Cd point defect in the GaN host by VASP (PBE) -> level above the valence edge 0.4078 eV, log10 of the hole capture coefficient -7.00 cm³/s, DLTS peak temperature 207 K, radiative electron capture coefficient 1.87 10⁻¹³ cm³/s
Ba point defect in the Al3Ga33N36 host by VASP (PBE+U) -> level above the valence edge 1.272 eV, barrier to hole capture 0.374 eV, DLTS peak temperature 617 K, radiative electron capture coefficient 0.0918 10⁻¹³ cm³/s
Ca point defect in the Al6Ga30N36 host by VASP (PBE+U) -> level above the valence edge 0.7997 eV, log10 of the hole capture coefficient -5.93 cm³/s, luminescence energy 2.32 eV, radiative electron capture coefficient 0.165 10⁻¹³ cm³/s
6 nm Ga22In14N36 film with Sr–O defect complexes by VASP (PBE+U) -> level above the valence edge 0.3155 eV
Ca in a 400 nm thick Ga20In16N36 layer doped to 3 × 10¹⁶ cm⁻³ by VASP (PBE+U) -> level above the valence edge 0.4694 eV, open-circuit voltage 1.43 V, log10 of the dark current -24.6 A/cm²
Ca in a 800 nm thick Ga21In15N36 layer doped to 4 × 10¹⁶ cm⁻³ by VASP (PBE+U) -> level above the valence edge 0.4558 eV, log10 of the dark current -25.6 A/cm²
carbon–silicon complex in Al26Ga10N36 by VASP (PBE+U) -> level above the valence edge 0.7353 eV, barrier to hole capture 0.0413 eV, DLTS peak temperature 363 K, radiative electron capture coefficient 3.18 10⁻¹³ cm³/s
Sr incorporated in a 4-nanometer Ga19In17N36 film by VASP (PBE+U) -> level above the valence edge 0.7518 eV, barrier to electron capture 0.141 eV, log10 of the SRH lifetime -8.40 s, internal quantum efficiency at 1000 A/cm² 27.5 %
C point defect in the Al24Ga12N36 host by VASP (PBE+U) -> level above the valence edge 1.521 eV, barrier to hole capture 0.590 eV, radiative electron capture coefficient 0.500 10⁻¹³ cm³/s
C point defect in the Al22Ga9In5N36 host by HSE06 with charge correction, and PBE+U band edges corrected to HSE06 -> level above the valence edge 1.340 eV
C incorporated in a 4-nanometer Ga18In18N36 film by VASP (PBE+U) -> level above the valence edge 0.7935 eV, log10 of the SRH lifetime -7.15 s, internal quantum efficiency at 1000 A/cm² 35.6 %
Ba incorporated in a 10-nanometer Ga23In13N36 film by VASP (HSE06 on PBE+U geometries) -> level above the valence edge 1.027 eV, barrier to electron capture 0.112 eV, log10 of the SRH lifetime -8.61 s, log10 of the internal quantum efficiency at 10 A/cm² -1.25 %
C point defect in the Ga33In3N36 host by VASP (PBE+U) -> level above the valence edge 0.7657 eV, barrier to hole capture 0.123 eV, log10 of the hole capture coefficient -5.94 cm³/s, radiative electron capture coefficient 0.504 10⁻¹³ cm³/s
Hg impurity in 400-nm-thick Ga17In19N36 with a doping density of 1 × 10¹⁸ cm⁻³ by HSE06 with charge correction, band edges from PBE+U corrected to HSE06 -> level above the valence edge 0.7422 eV
barium–oxygen complex in GaN by VASP (PBE+U) -> level above the valence edge 0.7840 eV, luminescence energy 2.05 eV, radiative electron capture coefficient 1.10 10⁻¹³ cm³/s
Mg in Al12Ga24N36 by VASP (HSE06 on PBE+U geometries) -> level above the valence edge 0.3901 eV, barrier to hole capture 0.000805 eV, log10 of the hole capture coefficient -4.71 cm³/s, DLTS peak temperature 159 K
P in Al15Ga21N36 by VASP (PBE+U) -> level above the valence edge 0.2442 eV, log10 of the hole capture coefficient -6.50 cm³/s, DLTS peak temperature 120 K, luminescence energy 3.62 eV
C point defect in the Al8Ga28N36 host by VASP (PBE+U) -> level above the valence edge 1.021 eV, DLTS peak temperature 468 K, luminescence energy 2.31 eV, radiative electron capture coefficient 0.413 10⁻¹³ cm³/s
Cd point defect in the Al18Ga12In6N36 host by VASP (PBE) -> level above the valence edge 0.3968 eV, log10 of the hole capture coefficient -7.08 cm³/s, DLTS peak temperature 205 K, luminescence energy 2.94 eV
barium–sulfur complex in Al6Ga30N36 by HSE06 with charge correction, and PBE+U band edges corrected to HSE06 -> level above the valence edge 1.245 eV, luminescence energy 1.75 eV
beryllium–arsenic complex in GaN by VASP (PBE+U) -> level above the valence edge 0.9793 eV, DLTS peak temperature 476 K, luminescence energy 2.01 eV, radiative electron capture coefficient 1.14 10⁻¹³ cm³/s
Ca point defect in the Al18Ga18N36 host by VASP (PBE) -> level above the valence edge 0.5633 eV, log10 of the hole capture coefficient -6.94 cm³/s, DLTS peak temperature 277 K, radiative electron capture coefficient 0.453 10⁻¹³ cm³/s
Ba in 10 nm of Al9Ga11In16N36 by HSE06 with charge correction, with the valence edge from PBE+U shifted to HSE06 -> level above the valence edge 1.177 eV
Li–O in 10 nm of Al5Ga16In15N36 by VASP (PBE+U) -> level above the valence edge 0.7549 eV, log10 of the SRH lifetime -8.12 s, log10 of the internal quantum efficiency at 10 A/cm² -0.921 %